Computed values

Calculations on AgAs (P212121, #19) with DFT-r2SCAN yield an unscreened plasma frequency of 0.84 eV, a √⟨v_F²⟩ of 3.07 ×10⁵ m/s, an electrical resistivity times electron MFP of 244 ×10⁻¹⁶ Ω m², a minimum unscreened plasma frequency of 0.59 eV, a plasma frequency along the direction where it is highest of 1.00 eV and a ρλ along the most favorable axis of 169 ×10⁻¹⁶ Ω m².
With DFT-r2SCAN, we obtain for NbCuSn (Pnma, #62) a R at λ = 450 nm of 47 %, a R at λ = 550 nm of 51 %, a R at λ = 633 nm of 51 % and a R at λ = 650 nm of 52 %.
With r2SCAN+rVV10, we obtain for Ba2Ca2BiAsO (I4mm, #107) a volume of 28.8 Å^3/atom.
With r2SCAN+rVV10 shifted to the HSE06 gap, we obtain for CsRb3Cl4 (Cmmm) a direct absorption onset at α = 1 μm⁻¹ of 6.30 eV, a theoretical blueshift of the absorption onset from the bandgap of 0.04 eV, a direct absorption onset at α = 10 μm⁻¹ of 7.08 eV, a direct-transition absorption coefficient α(589 nm) of 0.00 per μm and a limiting efficiency of a 0.5-micrometre-thick solar cell based on the direct absorption spectrum of 0.0 %.
Calculations on amorphous Zn40Ga30Sn30 oxide with r2SCAN+rVV10 (remark: a learned potential made the glass) yield an amorphous limit of thermal conductivity (Cahill–Pohl) at 300 K of 0.97 W m-1 K-1, a Cahill-Pohl minimum thermal conductivity at high temperature of 1.1 W m-1 K-1, a longitudinal acoustic (LA) sound velocity vLA of 5.16 km/s and a shear sound velocity of 2.64 km/s.
Calculations on Sr4Po3S (Pm-3m, #221) with DFT-PBEsol yield a lowest zone-center optical phonon frequency (negative if imaginary) of -47.22 cm^-1, a mean clamped-ion dielectric constant of 6.622, a directionally averaged long-wavelength refractive index of 2.573 and a ne − no of 0.000.
With PET-MAD-S 1.6 (machine-learned potential), we obtain for La6Te3SeS2 (C2/m, #12) a volume of 30.1 Å^3/atom.
Calculations on Cd at the Ga position in orthorhombic Ga2Se3 (1 in 18) with DFT-HSE06 yield a ΔE_sub of 0.99 eV.
Calculations on Pb4Os6O19 (I23, #197) with DFT-r2SCAN yield a theoretical band gap of 0.00 eV.
With DFT (LDA), we obtain for Ni2Rh2Ir (C2/m, #12) a theoretical band gap of 0.00 eV.
With DFT-r2SCAN, we obtain for La4Ag3Si (P4/mmm, #123) a Bader volume averaged over La sites of 24.5 Å3, a Bader volume averaged over Ag sites of 30.6 Å3 and a Bader volume averaged over Si sites of 28.6 Å3.
Calculations on Sr3NiC4 (C2/m, #12) with DFT-r2SCAN yield a worst-axis ρ0λ of 47.2 ×10⁻¹⁶ Ω m².